## iron gallium oxide Fe₄Ga₂O₉ (C2/m)
r2SCAN+U results
elastic shear modulus: 68 GPa
Young modulus: 181 GPa

## Ti₂Ta₄W intermetallic (P1̄)
r²SCAN results
DOS at EF: 1.11 per eV per atom

## bismuth magnesium oxide Bi₄MgO₉ (P2/c)
r²SCAN results
calculated band gap: 1.59 eV

## Fr2PIBr4 (I4mm)
r²SCAN results
lattice constant a: 8.266 Å
c lattice constant: 10.03 Å
theoretical density: 4.476 g/cc
avg. NN distance rNN: 2.891 Å

## Cd₆Te₅Se (Cm)
HISS results
volume per atom: 33.7 Å³ per atom

## zinc zirconium telluride ZnZrTe₂ (Amm2)
r²SCAN results
volume per atom: 24.0 Å³ per atom

## K₂U₃O₈(IO₃)₄ (P1̄)
r²SCAN results
elastic constant C44: 19.6 GPa
elastic constant C55: 20.6 GPa
elastic constant C66: 16.6 GPa
elastic constant C14: -5.7 GPa
elastic constant C15: -6.5 GPa
elastic constant C16: 5.1 GPa

## barium lanthanum scandium sulfide Ba₃LaScS₆ (R3̄c), at 300 K
r2SCAN+rVV10 results
median phonon MFP for thermal transport: 37 nm
median heat-carrier speed: 2.5 km/s
median τ of heat-carrying phonons: 15 ps

## Sr₂CuGaO₃S (P4/nmm), free holes
HSE06 with spin–orbit coupling results
Seebeck coefficient S at T = 600 K and doping concentration 1e+18 cm⁻³: 654 μV/K
Seebeck coefficient S at T = 600 K and doping concentration 1e+19 cm⁻³: 456 μV/K
Seebeck coefficient S at T = 600 K and doping concentration 1e+20 cm⁻³: 257 μV/K
Seebeck coefficient S at T = 600 K and doping concentration 1e+21 cm⁻³: 72 μV/K

## Ca₈In intermetallic (I4/mmm)
r²SCAN results
Re εr at 633 nm wavelength: -9.4
absorptive part ε2 of the complex permittivity for 633 nm light: 6.5

## barium yttrium selenide BaY₂Se₄ (Pnma)
r2SCAN+rVV10 results
electron density-of-states effective mass: 0.58 m₀
conduction-band effective DOS at 300 K: 1.1e+19 cm⁻³
energy separation to the next conduction band: 0.23 eV
hole mass: 0.75 m₀
mh* (DOS): 1.1 m₀
300 K effective density of valence-band states NV: 2.9e+19 cm⁻³

## CdIn4Sb4S (R3m)
r2SCAN+rVV10 results
theoretical density: 5.51 g/cc
energy relative to competing phases: 36 meV/atom
crystal binding energy relative to isolated atoms: 2.90 eV per atom
N(EF): 0.00 per eV per atom

## alpha-BaAlF₅, free holes
r2SCAN with spin–orbit coupling results
remark: The holes are so heavy that they may hop rather than move in bands, which the calculation assumes
max. power factor/τ (T = 300 K): 5.8 ×10¹⁰ W/(m K² s)
max. power factor/τ (T = 600 K): 7.3 ×10¹⁰ W/(m K² s)
max. power factor/τ (T = 900 K): 7.3 ×10¹⁰ W/(m K² s)

## KMoTeO₆ (P3̄1c)
r²SCAN results
magnetic moment per atom: 0.00 μ_B/atom

## Ta₁.₈₇₅Ru₁.₁₂₅N₅ (Cmcm), random solid solution
r²SCAN results
remark: One of its two starts of the spins gave no result, and may have been far lower, so its energies are only upper limits
mixing energy per atom (ΔE_mix): 110.3 meV/atom
mixing enthalpy interaction parameter: 1.255 eV per shared site
theoretical density: 8.71 g/cc
volume in excess of the Vegard's law prediction: 0.5 %

## AlOCl (Pmmn), at 300 K
r2SCAN+rVV10 results
single-grain lattice thermal conductivity κl (a axis, 100 nm grain): 16 W/m·K
lattice contribution to the thermal conductivity along b within one grain of size 100 nm: 14 W/m·K
κL ∥ c (within one 100 nm grain): 1.1 W/m·K

## neptunium americium oxide NpAm₆O₁₂ (R3̄)
r²SCAN results
⟨ωph⟩: 261 cm^-1
ΘD from the first moment of the phonon DOS: 500 K
max. phononic bandgap width: 43 cm^-1
energy of zero-point lattice vibrations: 48.5 meV/atom
specific heat at constant volume at 298 K: 0.215 J/(g K)

## VWSe₂Te₂ (P3m1)
LDA results
magnetic moment per atom: 0.10 μ_B/atom

## Ba₆Sr₃Pt intermetallic (Cmcm)
r²SCAN results
DOS at EF with SOC: 0.81 per eV per atom

## Ba₃MgSb₂O₉ (P3̄m1)
r²SCAN results
Pugh ratio (K/G): 1.50
vl: 6.17 km/s
transverse speed of sound: 3.67 km/s
mean sound velocity vm: 4.06 km/s
characteristic Debye temperature Θ: 506 K
amorphous limit of the lattice thermal conductivity: 1.3 W/m·K

## lanthanum sulfide La₂S₃ (Pnma), (201) face, terminated by half a plane of S, with S (out of LaS), half a plane of La, La (out of LaS), half a plane of S and S beneath, from the bulk band edges
HSE results
surface electron affinity (EA): 3.83 eV

## cesium cerium bromide CsCeBr₄ (Cmcm)
r2SCAN+U results
heat of formation: -2.17 eV per atom

## cesium magnesium tin phosphide Cs₂Mg₃SnP₄ (Cm)
HSEsol results
calculated band gap: 0.77 eV

## non-crystalline 84TiO2·16ZrO2
r2SCAN+rVV10 results
remark: a learned potential made the glass
mass per unit volume: 4.28 g/cc

## GdYO₂Te (I4mm)
r²SCAN results
Néel temperature: 4.1 K
mean-field estimate of the ordering temperature: 10 K
Curie-Weiss temperature θCW: -9.4 K
spin wave (SW) bandwidth WSW: 0.81 meV
spin-wave velocity along the fastest direction: 0.30 km/s

## MgAgAu₄ intermetallic (C2/m)
r²SCAN results
elastic shear modulus: 26.9 GPa
Young modulus: 75.3 GPa
Poisson's ratio ν: 0.40
theoretical density: 14.6 g/cc
bulk modulus: 125 GPa
Ranganathan–Ostoja-Starzewski anisotropy index: 1.1

## Ti₅Si₃/Ga₂AsSb(110) contact
r²SCAN results
specific interfacial energy: 0.91 J m⁻²

## Am2TiO4 (I4/mmm)
r2SCAN+U results
nearest-neighbour bond length d(Ti–O): 1.95 Å
nearest-neighbour bond length d(Am–O): 2.37 Å

## NaCuHfSe₂S (Cmcm)
r²SCAN results
average Bader charge of Na: 0.88 e
average Bader charge of Cu: 0.37 e
average Bader charge of Hf: 2.12 e
average Bader charge of Se: -1.09 e
average Bader charge of S: -1.19 e

## Sc0.25Zr0.75Au3 (Pmmn), random alloy
r²SCAN results
mean nearest-neighbour Sc–Au distance: 2.95 Å
mean nearest-neighbour Zr–Au distance: 2.95 Å

## lanthanum nickel germanide LaNi₂Ge₂ (P4/nmm)
r²SCAN results
L* (CIELAB colour): 73
CIELAB a* (+ red, − green): -2
yellowness (b*): 8
CIELAB chroma C*: 8

## BaCa2MgCu (P4/mmm)
r²SCAN results
L* (CIELAB colour): 81
CIELAB a* (+ red, − green): -4
yellowness (b*): 13
CIELAB chroma C*: 13